Calculated properties

sodium manganese pyrophosphate (P-1) by r2SCAN+U => magnetic moment per formula unit 0.00 μB